First-principles data

According to r²SCAN, the (01-12) surface of Hf2TaMn3 (P-3m1) has an E_vac − EF of 4.4 eV.
At the r2SCAN+U level, AgWO4 (P-1) shows a volumetric mass density of 7.69 g/cm3 and a decomposition energy ΔEd (compound minus competing phases) of 22 meV per atom.
According to r²SCAN, SnW2O8 (P2/c) has a conduction-band effective mass at 7° from the a axis of 0.84 mₑ, an electron mass parallel to the b-axis of 0.93 mₑ and an electron effective mass me* at 7° from the (001) normal of 1.0 mₑ.
At the r²SCAN level, PbFCl-type CaHCl (T = 300 K) shows an upper cut-off frequency enclosing 50% of the integrated spectral thermal conductivity κ(ω) of 121 cm^-1 and an upper cut-off frequency enclosing 90% of the integrated spectral thermal conductivity κ(ω) of 185 cm^-1.
At the r2SCAN+rVV10 level, C8H14CdO12 (P-1) shows a minimum H–O interatomic distance of 0.98 Å, a minimum H–C interatomic distance of 1.09 Å, a minimum C–O interatomic distance of 1.24 Å and a minimum Cd–O interatomic distance of 2.24 Å.
According to r²SCAN, W3GaAl3Ge2 (C2) has an ε2^inter(3 eV) of 14 and an ε2^inter(5 eV) of 18.
According to r2SCAN+rVV10, Ca2BiAs (P4/mmm) has a Bi quadrupolar coupling magnitude of 753 MHz, a highest Bi NQR frequency of 125 MHz, a principal EFG component Vzz at the As site of -8.92 ×10²¹ V/m², an asymmetry parameter of the electric field gradient at As of 0.00, an As quadrupolar coupling magnitude of 67.1 MHz and a highest As NQR frequency of 33.5 MHz.
According to r²SCAN, Y2PtAu3 (Pmm2) has a ħω_p of 4.91 eV, a root-mean-square Fermi velocity of 5.70 ×10⁵ m/s, a ρ·λ of 12.7 ×10⁻¹⁶ Ω m², a lowest Drude plasma frequency of 3.87 eV, a maximum Drude plasma frequency of 5.49 eV and a resistivity × MFP along the best axis of 10.4 ×10⁻¹⁶ Ω m².
At the r²SCAN level, ZnBeS2 (Pna21) (T = 600 K) shows a lattice heat conductivity of 7.9 W/mK, a lattice thermal conductivity κ_pure of isotopically pure material of 8.0 W/mK, a polycrystalline lattice thermal conductivity (100 nm grain size) of 3.7 W/mK, a thermal diffusivity of the lattice of 3.4 mm²/s, a CV per unit volume of 2.33 MJ/(m³ K) and an anharmonic linewidth/frequency (heat-capacity-weighted, %) of 1.7.
At the r²SCAN level, Ga2TeS2 (Cc) shows an electron effective mass me* at 3° from the (001) normal of 0.17 mₑ, a conduction-band effective mass at 3° from the a axis of 0.30 mₑ and an electron mass parallel to the b-axis of 0.32 mₑ.
According to LDA, TiMoAl6 (P4/mmm) has a density of states within about 0.4 eV of the Fermi energy of 0.383 states/eV per atom.
According to r²SCAN, AmHP4O12 (P-1) has a ΔEf of -2.4 eV per atom.
At the r²SCAN level, Ta2FeB2 (Immm) shows a ⟨ε2^inter⟩ (800–2500 nm) of 35.
According to r2SCAN+U, WOF3 (P212121) (T = 600 K) has an upper cut-off frequency enclosing 50% of the integrated spectral thermal conductivity κ(ω) of 43 cm^-1 and an upper cut-off frequency enclosing 90% of the integrated spectral thermal conductivity κ(ω) of 769 cm^-1.
At the r²SCAN level, LaAuIn2 (Cmcm) shows an ε2^inter(0.5 eV) of 26, an ε2^inter(0.75 eV) of 31, an ε2^inter(1 eV) of 41, an ε2^inter(1.25 eV) of 38, an ε2^inter(1.5 eV) of 30 and an ε2^inter(2 eV) of 26.
At the r²SCAN level, Mn4SiO10 (P-421m) shows a modulus of rigidity (G) of 140 GPa and an elastic modulus of 357 GPa.